DFT results

Crystal, Space group, Method, N K-edge linear dichroism [Mb], Energy of the first N K-edge peak below the conduction band minimum (BSE) [eV]
Al11O15N, P1, BSE on r²SCAN, 1.03, -0.1